DFT-r2SCAN predicts that GaNa2Sb (#225) has a shear modulus of elasticity of 23 GPa and a Young modulus of 54 GPa.
DFT-r2SCAN predicts that Ta2Os4BeSi (P4/mmm) has a shear modulus of elasticity of 140 GPa and a Young modulus of 364 GPa.
DFT-r2SCAN gives TaRhSi (Pnma) a shear modulus of elasticity of 131.2 GPa and a Young modulus of 336 GPa.
DFT-r2SCAN gives Ti2HO (#164) a shear modulus of elasticity of 92 GPa and a Young modulus of 240 GPa.
DFT-PBE predicts that Ni2AsSe (#187) has a shear modulus of elasticity of 39 GPa and a Young modulus of 106 GPa.
DFT-PBE gives C15 Pt2La (#227) a shear modulus of elasticity of 60.1 GPa and a Young modulus of 158 GPa.
DFT-r2SCAN predicts that Zr2Cu2Pb (P4/mbm) has a shear modulus of elasticity of 60 GPa and a Young modulus of 154 GPa.
DFT-PBE predicts that AlYO3 (#62) has a shear modulus of elasticity of 112 GPa and a Young modulus of 280 GPa.
r2SCAN+rVV10 predicts that NbUCsO6 (#14) has a shear modulus of elasticity of 20 GPa and a Young modulus of 51 GPa.
DFT-r2SCAN predicts that AuNiTe2 (#164) (no spin) has a shear modulus of elasticity of 15 GPa and a Young modulus of 42 GPa.
DFT-r2SCAN gives LaPbNaO4 (#26) a shear modulus of elasticity of 38 GPa and a Young modulus of 101 GPa.
r2SCAN+rVV10 predicts that AuCu2CsTe2 (#12) has a shear modulus of elasticity of 16 GPa and a Young modulus of 42 GPa.
r2SCAN+rVV10 gives PbAgI3 (#12) a shear modulus of elasticity of 5 GPa and a Young modulus of 15 GPa.
DFT-r2SCAN gives LuPS (#62) a shear modulus of elasticity of 69 GPa and a Young modulus of 168 GPa.
DFT-PBE predicts that Au3Ho (#221) has a shear modulus of elasticity of 14 GPa and a Young modulus of 40 GPa.
r2SCAN+rVV10 gives perovskite HfSrS3 a shear modulus of elasticity of 44 GPa and a Young modulus of 112 GPa.
DFT-r2SCAN predicts that PaBC (#141) has a shear modulus of elasticity of 135.6 GPa and a Young modulus of 338 GPa.
DFT-r2SCAN gives Ni2Y3 (#65) a shear modulus of elasticity of 21 GPa and a Young modulus of 57 GPa.
r2SCAN+rVV10 predicts that Bi2TlNaK2 (#72) has a shear modulus of elasticity of 9 GPa and a Young modulus of 24 GPa.
r2SCAN+rVV10 predicts that Au2BaTe2 (#62) has a shear modulus of elasticity of 18 GPa and a Young modulus of 47 GPa.
DFT-r2SCAN gives HfGeSe (P4/nmm) a shear modulus of elasticity of 78.1 GPa and a Young modulus of 191 GPa.
DFT-PBE gives Ir3Nb (#221) a shear modulus of elasticity of 207.1 GPa and a Young modulus of 510 GPa.
r2SCAN+rVV10 predicts that RbZnSb (P63/mmc) has a shear modulus of elasticity of 21 GPa and a Young modulus of 50.9 GPa.
DFT-r2SCAN gives RuGd2Ge2 (#12) a shear modulus of elasticity of 55.9 GPa and a Young modulus of 140 GPa.